formula  symmetry  system  theory  remark  result
In2GeF4  I4/mmm, #139  -  r²SCAN+rVV10  without LO-TO splitting  maximum zone-center phonon frequency (no LO-TO splitting) 360 cm^-1
Ge(100) deposited on MgB7(010)  -  -  r²SCAN+rVV10  -  ideal work of separation (W_sep) 2.15 J/m²; closest atomic contact across the interface 2.09 Å; interface dipole barrier 0.950 eV
Sr5BaTe6(131)  C2/m, #12  Sr5BaTe6 termination above Sr5BaTe6, from the bulk band edges  hybrid DFT (HSE06)  -  conduction band minimum below the vacuum level 2.4 eV
CuC2N2Te2  P-1  -  r²SCAN+D3(BJ)  -  average volume per atom 21 Å^3/atom
Ni4Ca3Si4  Immm, #71  -  DFT (r2SCAN)  -  C44 47.7 GPa; C55 53.1 GPa; C66 41.0 GPa
tetraindium tritelluride (In4Te3)  Pnnm, #58  -  r²SCAN+rVV10  -  compression modulus 31 GPa
Zn3Au4Nb  P4/mmm, #123  -  DFT (r2SCAN)  -  niobium 4d occupation number per atom 4.4; centroid of the occupied Nb 4d PDOS (EF = 0) -2.23 eV; gold 5d occupation number per atom 9.7; centroid of the occupied Au 5d PDOS (EF = 0) -5.16 eV; zinc 3d occupation number per atom 10; centroid of the occupied Zn 3d PDOS (EF = 0) -7.89 eV
ThTe4  P4/nbm, #125  elements: metals  r²SCAN+rVV10  -  minimum site-exchange energy of two unlike atoms 2.76 eV
MgTi2Ta  P4/mmm  -  DFT (r2SCAN)  -  DOS at the Fermi level 1.06 per eV per atom
Zn3MnSc2  P63/mmc, #194  -  DFT (r2SCAN)  -  normalized volume derivative of the magnetic moment, (V/M)(dM/dV) 0.65; bulk modulus 86.1 GPa
TaBiSrBaO6  Cm, #8  -  LC-ωPBE  -  calculated bandgap 8.5 eV
Sc2SiS(100)  I41/amd, #141  -  DFT (r2SCAN)  -  electron work function 4.1 eV
In2ZnPtBa  P4/nmm, #129  -  DFT (r2SCAN)  -  DOS at the Fermi level 0.60 per eV per atom
BiMgRb  P4/nmm, #129  -  r²SCAN+rVV10  -  electron density-of-states effective mass 0.10 m_e; effective density of states for electrons at T = 300 K 7.9e+17 per cm³; energy difference between the first and second conduction bands 0.43 eV; hole eff. mass 0.53 m_e; hole DOS effective mass 1.9 m_e; Nv at 300 K 6.5e+19 per cm³
Mo3W2Sc  P4/mmm, #123  -  DFT (r2SCAN)  -  real part of the dielectric constant at a wavelength of 633 nm -2.9; Im(ε) at 633 nm 31
IrAl3  P63/mmc  Li substituting for Ir, 25% Li  HSEsol  -  electronic density of states near the Fermi level (within about 0.4 eV) 0.211 states/eV per atom
Al2CuRh  P4/mmm, #123  -  HSE03  -  lowest zone-center optical phonon frequency (negative if imaginary) 103.8 cm^-1
LiPo4Te3  P3121, #152  wavelength: 633, thickness: 10  DFT (r2SCAN)  -  reflectance difference between polarizations at 633 nm 0 points
InCdBr3  Pnma, #62  -  r²SCAN+rVV10  -  calculated bandgap 2.3 eV
Al6Sr4PoO12  I-43m, #217  -  DFT (r2SCAN)  -  absolute value of eQV_zz/h at the aluminum nucleus 5.38 MHz; highest nuclear quadrupole resonance frequency of aluminum 1.61 MHz; EFG Vzz (Po) 0.00 ×10²¹ V/m²; EFG Vzz (O) 2.20 ×10²¹ V/m²; EFG asymmetry parameter η at the O site 0.78; absolute value of eQV_zz/h at the oxygen nucleus 1.36 MHz
FrGeCl3  R3m  -  r²SCAN+rVV10  -  ΔE_hull 0.0 meV/atom; crystallographic density Dx 4.24 g/cm^3; formation energy per atom including spin-orbit coupling -1.580 eV atom⁻¹
Rb3Ag2CeCl9  P-3m1  -  r²SCAN+rVV10  -  average volume per atom 30 Å^3/atom
GaScBa  P4/nmm, #129  -  HISS  -  electronic density of states near the Fermi level (within about 0.2 eV) 0.243 states/eV per atom
AlAgSTe  I212121, #24  -  M11  -  calculated bandgap 6.5 eV